Computed values

According to SCAN, magnesium dihydride [Fm-3m, cubic] has a DOS near EF (about ±0.2 eV) of 0.058 states/eV per atom.

According to HSE, Ag(O2)F2 [C2/m, monoclinic] has a calculated bandgap of 2.35 eV.

At the r2SCAN and r2SCAN+rVV10 level, Rb2S2 [P-62m] (remark: signs depend on the cell's orientation) shows a r11^ion of -0.22 pm/V.

At the r²SCAN level, Ti4V3Mn5 [Amm2, orthorhombic] shows a mean atoms-in-molecules (AIM) charge on Ti of 1.17 e, a mean atoms-in-molecules (AIM) charge on V of -0.01 e and a mean atoms-in-molecules (AIM) charge on Mn of -0.93 e.